Hf2PdTa (space group P4/mmm, tetragonal) by r2SCAN -> nearest neighbours (Hf–Pd) 2.88 Å, nearest neighbours (Hf–Ta) 2.95 Å
Au2Ca2GaMg3 (space group Cm, monoclinic) by r2SCAN -> nearest neighbours (Mg–Au) 2.72 Å, nearest neighbours (Au–Ga) 2.75 Å, nearest neighbours (Ca–Au) 2.99 Å
Hf3Mg (space group I4/mmm, tetragonal) by r2SCAN -> nearest neighbours (Hf–Hf) 3.10 Å, nearest neighbours (Mg–Hf) 3.10 Å
Ge4Pt2Rh (space group R-3m, rhombohedral) by r2SCAN -> nearest neighbours (Pt–Ge) 2.47 Å, nearest neighbours (Rh–Ge) 2.56 Å
Ag2BaSSe3Ti (space group P1, triclinic) by r²SCAN+rVV10 -> nearest neighbours (Ti–S) 2.25 Å, nearest neighbours (Ti–Se) 2.40 Å, nearest neighbours (Ag–S) 2.47 Å, nearest neighbours (Ag–Se) 2.58 Å, nearest neighbours (Ba–S) 3.33 Å
Al2La6Rh (space group P-62m, hexagonal) by r2SCAN -> nearest neighbours (La–Rh) 2.92 Å, nearest neighbours (La–Al) 3.35 Å
Np5PaS6 (space group C2/m, monoclinic) by r2SCAN -> nearest neighbours (Pa–S) 2.79 Å, nearest neighbours (Np–S) 2.81 Å
Ba5O12Pu2 (space group P-1, triclinic) by r²SCAN+U -> nearest neighbours (Pu–O) 1.97 Å, nearest neighbours (Ba–O) 2.52 Å
AuBaLaTe3 (space group Pnma, orthorhombic) by r²SCAN+rVV10 -> nearest neighbours (Au–Te) 2.69 Å, nearest neighbours (La–Te) 3.25 Å, nearest neighbours (Ba–Te) 3.50 Å
ZnIn2Ga (space group P4/mmm) by r2SCAN -> nearest neighbours (Zn–In) 3.01 Å, nearest neighbours (In–Ga) 3.13 Å
K4Br2ClF (space group Imma) by r²SCAN+rVV10 -> nearest neighbours (K–F) 2.82 Å, nearest neighbours (K–Cl) 3.04 Å, nearest neighbours (K–Br) 3.14 Å
Cl6SbTlZn (space group P312, trigonal) by r²SCAN+rVV10 -> nearest neighbours (Zn–Cl) 2.47 Å, nearest neighbours (Sb–Cl) 2.66 Å, nearest neighbours (Tl–Cl) 3.15 Å
H3LiZn (space group P2_1/m, monoclinic) by r²SCAN+rVV10 -> nearest neighbours (Zn–H) 1.61 Å, nearest neighbours (Li–H) 1.83 Å
Co3Pd4 (space group C2/m, monoclinic) by r2SCAN -> nearest neighbours (Co–Co) 2.56 Å, nearest neighbours (Co–Pd) 2.61 Å, nearest neighbours (Pd–Pd) 2.61 Å
Cr2O16P5 (space group P2/c, monoclinic) by r2SCAN -> nearest neighbours (P–O) 1.49 Å, nearest neighbours (Cr–O) 1.88 Å
CIr2Rh4Sc2 (space group I4/mmm, tetragonal) by r2SCAN -> nearest neighbours (Ir–C) 2.02 Å, nearest neighbours (Rh–C) 2.05 Å, nearest neighbours (Sc–Rh) 2.81 Å
CuMg2Nb2O8 (space group C2/c, monoclinic) by r2SCAN -> nearest neighbours (Nb–O) 1.84 Å, nearest neighbours (Cu–O) 1.91 Å, nearest neighbours (Mg–O) 1.98 Å
Ba2AgAu3As4 (space group P-4m2) by r2SCAN -> nearest neighbours (Au–As) 2.62 Å, nearest neighbours (Ag–As) 2.74 Å, nearest neighbours (Ba–As) 3.51 Å
Co2Pd (space group I4/mmm, tetragonal) by r2SCAN -> nearest neighbours (Co–Co) 2.45 Å, nearest neighbours (Pd–Pd) 2.62 Å
BaSrRuO4 (space group I4mm) by r2SCAN -> nearest neighbours (Ru–O) 1.97 Å, nearest neighbours (Ba–O) 2.56 Å, nearest neighbours (Sr–O) 2.58 Å
Ba2PdZn3 (space group Fmmm, orthorhombic) by r2SCAN -> nearest neighbours (Pd–Zn) 2.58 Å, nearest neighbours (Ba–Pd) 3.41 Å, nearest neighbours (Ba–Zn) 3.45 Å
Br2PSc2 (space group P-3m1, trigonal) by r²SCAN+rVV10 -> nearest neighbours (Sc–P) 2.59 Å, nearest neighbours (Sc–Br) 2.77 Å
Ga4InIrLa (space group P4/mmm, tetragonal) by r2SCAN -> nearest neighbours (Ga–Ga) 2.59 Å, nearest neighbours (Ir–Ga) 2.60 Å, nearest neighbours (In–Ga) 3.16 Å, nearest neighbours (La–Ga) 3.16 Å
TeCl (space group C2/m) by r²SCAN+rVV10 -> nearest neighbours (Te–Cl) 2.42 Å